{"compound": "Li2BaTiO4", "space_group": "I-42m", "method": "PBEsol+U", "volume of the unit cell (Z = 2) [Å³]": 211.5}